{"formula": "ScCoSi", "sg": "Pnma", "xc": "DFT-r2SCAN", "root-mean-square Fermi velocity [10⁵ m/s]": 1.65}